Computed values

r²SCAN predicts that Mn₃Ru₃BAs₂ [P6̄2m, #189] has a volume of the conventional unit cell of 119.2 Å³, a number of formula units Z of 1 and a volume per atom of 13.24 Å³. r²SCAN gives La₂CrGa₆ [Fm3̄m, #225] (remark: not the ground state) a volume of the conventional unit cell of 745.3 Å³ and a number of formula units Z of 4. SevenNet-0 (machine-learned potential) predicts that Al2B2As3Sb [P1] has a volume of the conventional unit cell of 154.8 Å³, a number of formula units Z of 1 and a volume per atom of 19.35 Å³. N12 predicts that LaAu₄Zn [F4̄3m, #216] has a volume of the conventional unit cell (24 atoms) of 486.6 Å³. r2SCAN+rVV10 predicts that BaSe₂ [C2/c, #15] has a volume of the conventional unit cell (12 atoms) of 395.6 Å³. PET-OMat-S (machine-learned potential) predicts that CoAl2 [I4/mmm] has a volume of the conventional unit cell (Z = 2) of 77.67 Å³. r²SCAN predicts that La₂TeS₂ [Pnma, #62] has a volume of the conventional unit cell of 560.8 Å³ and a number of atoms in the cell of 20. WC predicts that CsNaTlPO₄ [I4̄, #82] has a volume of the conventional unit cell of 277.7 Å³, a number of formula units Z of 2 and a volume per atom of 17.36 Å³. GGA-PBEsol gives TaVSe₅ [P2/m, #10] a volume of the conventional unit cell of 328.4 Å³, a number of atoms in the cell of 14 and a volume per atom of 23.46 Å³. r²SCAN gives WCu [P2/m, #10] a volume of the conventional unit cell (Z = 39) of 1075 Å³ and a volume per atom of 13.78 Å³. SevenNet-0 (machine-learned potential) gives La₂NiCu [P2₁/m, #11] (remark: doubtful: it relaxed to a cell whose proportions differ from the given one's by over 8%) a volume of the conventional unit cell of 192.0 Å³ and a number of formula units Z of 2. r²SCAN predicts that Sc₅Ni₄Si₆ [Immm, #71] has a volume of the conventional unit cell of 456.6 Å³ and a number of atoms in the cell of 30. r2SCAN+rVV10 predicts that KIn(CO₃)(OH)₂ [Cmcm, #63] has a volume of the conventional unit cell of 490.4 Å³ and a number of atoms in the cell of 40. r2SCAN+rVV10 gives Na₂LiAs [Cmcm, #63] a volume of the conventional unit cell of 356.3 Å³ and a number of formula units Z of 4. r²SCAN predicts that Cu3Au-type PaIr₃ has a volume of the conventional unit cell of 67.08 Å³ and a number of atoms in the cell of 4. r2SCAN+rVV10 gives ScIn₃S₆ [P3m1, #156] a volume of the conventional unit cell of 1866 Å³, a number of atoms in the cell of 80 and a volume per atom of 23.32 Å³. GGA-PBEsol gives ZrNbC2 [P-3m1] a volume of the conventional unit cell of 49.85 Å³ and a number of atoms in the cell of 4. r2SCAN+rVV10 gives CaCO₃ [P1̄, #2] a volume of the conventional unit cell (Z = 2) of 117.3 Å³. r2SCAN+U gives Cs₃NiO₂(O₂) [P1̄, #2] a volume of the conventional unit cell (Z = 2) of 358.6 Å³. r2SCAN+rVV10 gives Bi₂Th₃O₈I₂ [I4mm, #107] a volume of the conventional unit cell (30 atoms) of 564.3 Å³. HSE predicts that La₁₂AuNb₃O₂₈ [Pm, #6] has a volume of the conventional unit cell (44 atoms) of 659.6 Å³ and a volume per atom of 14.99 Å³. vdW-DF3-opt2 gives Y₂CF₂ [R3̄m, #166] a volume of the conventional unit cell (hexagonal axes) of 237.6 Å³ and a number of formula units Z of 3. rev-vdW-DF2 gives skutterudite IrAs₃ a volume of the conventional unit cell of 625.3 Å³, a number of atoms in the cell of 32 and a volume per atom of 19.54 Å³. MACE-MPA-0 (machine-learned potential) gives LuScTiCo₃ [C2/m, #12] a volume of the conventional unit cell of 365.1 Å³, a number of atoms in the cell of 24 and a volume per atom of 15.21 Å³.